First-principles data

Compound; Symmetry; Functional; Result; measured
Sr4SbAsO; I4mm; Boltzmann equation in the hybrid HSE06; "off-diagonal fraction κOD/κL at 300 K from phonon Boltzmann transport at the HSE06 level 6.58 %; HSE06 anisotropy ratio (max/min) of the lattice thermal conductivity at 300 K 1.48; smallest eigenvalue of the HSE06 κl tensor at 300 K 1.42 W/mK; mean relative phonon linewidth at 300 K (HSE06) 3.1 %; mean phonon thermal conductivity at 300 K from Boltzmann transport with the HSE06 hybrid functional 1.88 W/mK"; -
ZrSiO4; I41/amd; Boltzmann equation in the hybrid HSE06; "off-diagonal fraction κOD/κL at 300 K from phonon Boltzmann transport at the HSE06 level 1.94 %; κL,max/κL,min at 300 K (HSE06, BTE) 1.22; lowest directional lattice thermal conductivity at 300 K from the Boltzmann transport equation with HSE06 19.43 W/mK; mean relative phonon linewidth at 300 K (HSE06) 0.9 %; HSE06 lattice thermal conductivity κ_lat at 300 K, averaged over x, y and z 20.84 W/mK"; thermal conductivity = 0.05 W/(cm K), or 5 W/(m K) (zircon, ceramic)